{"formula": "alpha-Bi2O3", "xc": "SCAN", "volume of the conventional unit cell (20 atoms) [Å³]": 329.4}
{"formula": "orthorhombic MnCd3O4", "sg": "Pmmm, no. 47", "xc": "PBEsol", "remark": "not the ground state", "conventional cell volume (Z = 1) [Å³]": 99.00}
{"formula": "tetragonal Co3Ni3Sb2", "sg": "P4mm, no. 99", "xc": "SevenNet-l3i5 (machine-learned potential)", "volume of the conventional unit cell [Å³]": 102.4, "number of formula units Z": 1}
{"formula": "trigonal CaAg2Se2", "sg": "P-3m1, no. 164", "xc": "PBEsol", "conventional cell volume (5 atoms) [Å³]": 110.8}
{"formula": "tetragonal GeBi2Te4", "sg": "I-4m2, no. 119", "xc": "SevenNet-0 (machine-learned potential)", "volume of the conventional unit cell [Å³]": 482.7, "number of atoms in the cell": 14}
{"formula": "WMo2Te2Se4", "sg": "P3m1", "xc": "r2SCAN+rVV10", "conventional cell volume [Å³]": 205.9, "number of formula units Z": 1}
{"formula": "Ta", "sg": "Fd-3m", "xc": "r2SCAN", "conventional cell volume (24 atoms) [Å³]": 445.6}
{"formula": "triclinic Si5C7", "sg": "P1, no. 1", "xc": "LDA", "unit cell volume [Å³]": 107.6, "number of atoms in the cell": 12, "volume per atom [Å³]": 8.966}
{"formula": "Ca2PdTiO6", "sg": "R3", "xc": "r2SCAN", "conventional cell volume (hexagonal axes, 30 atoms) [Å³]": 370.5}
{"formula": "Al2Zr5N8", "sg": "P-3m1", "xc": "r2SCAN", "unit cell volume [Å³]": 174.8, "number of atoms in the cell": 15}
{"formula": "TaIrSb", "sg": "F-43m", "xc": "PBE", "unit-cell volume (Z = 4) [Å³]": 244.8, "volume per atom [Å³]": 20.40}
{"formula": "tetragonal KInTe2", "sg": "I4/mcm, no. 140", "xc": "r2SCAN+rVV10", "volume of the unit cell (16 atoms) [Å³]": 545.4}
{"formula": "monoclinic Sr3CaIr2Au2In8", "sg": "Cm, no. 8", "xc": "r2SCAN", "volume of the conventional unit cell [Å³]": 783.5, "number of formula units Z": 2}
{"formula": "orthorhombic NaMgSbO4", "sg": "Imma, no. 74", "xc": "r2SCAN", "unit-cell volume (Z = 4) [Å³]": 349.4}
{"formula": "orthorhombic MgAlGaO4", "sg": "Cmc2_1, no. 36", "xc": "r2SCAN", "volume of the unit cell (28 atoms) [Å³]": 250.4}
{"formula": "Mn2SnO6", "sg": "Pbcn", "xc": "r2SCAN", "volume of the unit cell (36 atoms) [Å³]": 357.1}
{"formula": "tetragonal ScLa2Y", "sg": "P4/mmm, no. 123", "xc": "HSEsol", "unit cell volume (4 atoms) [Å³]": 130.9}
{"formula": "tetragonal Na2LaNdO4", "sg": "I-4m2, no. 119", "xc": "PBEsol", "unit cell volume [Å³]": 247.8, "number of atoms in the cell": 16}
{"formula": "Li3TaSSe3", "sg": "R3m", "xc": "PBEsol", "unit cell volume (hexagonal axes) [Å³]": 700.8, "number of formula units Z": 3, "volume per atom [Å³]": 29.20}
{"formula": "orthorhombic tridymite (SiO2)", "sg": "C2221", "xc": "non-SCC DFTB (tight binding)", "unit cell volume (24 atoms) [Å³]": 333.8}
{"formula": "AuCu3-type LaPb3", "xc": "rSCAN", "volume of the conventional unit cell [Å³]": 120.9, "number of formula units Z": 1}
{"formula": "GaAlAs2", "sg": "Pmc21", "xc": "PBE", "unit cell volume [Å³]": 190.2, "number of atoms in the cell": 8, "volume per atom [Å³]": 23.78}
{"formula": "ZrTiNbN3", "sg": "P3m1", "xc": "PET-OMAD-S (machine-learned potential)", "conventional cell volume [Å³]": 63.11, "number of formula units Z": 1}
{"formula": "monoclinic EuPtTiTe5", "sg": "P2_1/m, no. 11", "xc": "r2SCAN", "conventional cell volume [Å³]": 937.9, "number of atoms in the cell": 32, "volume per atom [Å³]": 29.31}
{"formula": "CdHgS2", "sg": "C2", "xc": "PET-MAD-S 1.6 (machine-learned potential)", "unit-cell volume [Å³]": 547.1, "number of atoms in the cell": 24}
{"formula": "hexagonal WMo2C3", "sg": "P-6m2, no. 187", "xc": "PBE", "unit-cell volume (Z = 1) [Å³]": 62.73}
{"formula": "orthorhombic HfGe", "sg": "Immm, no. 71", "xc": "r2SCAN", "unit cell volume [Å³]": 167.8, "number of formula units Z": 4}
{"formula": "tetragonal Sr4AcAsSe4", "sg": "I4/mmm, no. 139", "xc": "r2SCAN+rVV10", "conventional cell volume (Z = 2) [Å³]": 621.2, "volume per atom [Å³]": 31.06}
{"formula": "orthorhombic HgZn3O4", "sg": "Pmn2_1, no. 31", "xc": "r2SCAN", "unit cell volume [Å³]": 208.8, "number of formula units Z": 2}
{"formula": "LuPd3", "sg": "Pm-3m", "xc": "LDA", "unit cell volume [Å³]": 62.98, "number of atoms in the cell": 4, "volume per atom [Å³]": 15.74}
{"formula": "rhombohedral SrZrO3", "sg": "R-3, no. 148", "xc": "vdW-DF3-opt1", "conventional cell volume (hexagonal axes) [Å³]": 442.1, "number of atoms in the cell": 30, "volume per atom [Å³]": 14.74}
{"formula": "HfAuCuIn", "sg": "F-43m", "xc": "r2SCAN", "unit cell volume [Å³]": 282.5, "number of atoms in the cell": 16}